DFT results

r2SCAN predicts that yttrium/InGaP₂(001) has an interfacial energy per unit area (γ_int) of -3.62 J/m².
r²SCAN+U gives Co₃Cu₃Te₂O₁₆ [P1, #1] a conduction-band effective mass at 4° from [110] of 1.0 m_e and a conduction-band effective mass at 3° from [11̄0] of 5.7 m_e.
r2SCAN gives La₈Ge₅S [I4̄, #82] a volume per atom of 28.7 Å³ per atom.
r²SCAN+rVV10 and r²SCAN gives BiO(IO3) [Pca21] an elastic constant C11 of 119 GPa, an elastic constant C12 of 47.2 GPa, an elastic constant C13 of 42.6 GPa, an elastic constant C22 of 101 GPa, an elastic constant C23 of 41.8 GPa and an elastic constant C33 of 129 GPa.
HSE06 predicts that Mg₃Si₉B₃₆C [R3m, #160] has a calculated Eg^dir of 1.64 eV and a calculated electronic band gap Eg with SOC included of 1.64 eV.
r²SCAN+SOC predicts that NbHf₂CN₂(100) [I4mm, #107] (9.5 Å film) has a calculated energy band gap of 0.00 eV.
r2SCAN gives Ga₂AgLa₆ [Immm, #71] a N_5d(EF) of La in states/(eV·La atom) of 0.93, a N_4f(EF) of La in states/(eV·La atom) of 0.092, a N_4d(EF) of Ag in states/(eV·Ag atom) of 0.077, a N_4s(EF) of Ga in states/(eV·Ga atom) of 0.020 and a N_4p(EF) of Ga in states/(eV·Ga atom) of 0.46.
r²SCAN with HSE06's shift gives a-Ge₀.₁₉As₀.₃₉S₀.₄₂ (remark: a learned potential made the glass) a refractive index n at λ = 1550 nm of 2.776.